We ran DFT (r2SCAN) on Ca2Pt2Sn (Immm) and found that its elastic tensor component C44 is 24.8 GPa, its elastic tensor component C55 is 29.0 GPa and its elastic tensor component C66 is 48.9 GPa.
We ran DFT (r2SCAN) on MnFe5Co6 (Immm) and found that its elastic tensor component C11 is 384 GPa, its elastic tensor component C12 is 140 GPa, its elastic tensor component C13 is 77.9 GPa, its elastic tensor component C22 is 320 GPa, its elastic tensor component C23 is 141 GPa and its elastic tensor component C33 is 383 GPa.
We ran r²SCAN+U on AgFe(SeO4)2 (#12) and found that its elastic tensor component C44 is 25.6 GPa, its elastic tensor component C55 is 17.9 GPa, its elastic tensor component C66 is 32.9 GPa, its elastic tensor component C15 is 17.8 GPa, its elastic tensor component C25 is 15.6 GPa and its elastic tensor component C35 is 15.4 GPa.
When barium palladium silicide (Ba4Pd3Si) (#25) is calculated with DFT (r2SCAN), the elastic tensor component C44 is 13.5 GPa, the elastic tensor component C55 is 9.2 GPa and the elastic tensor component C66 is 8.5 GPa.